Within r²SCAN, Ni4La2P3 [I-4m2, tetragonal] is found to have a unit cell volume (18 atoms) of 293.9 Å³.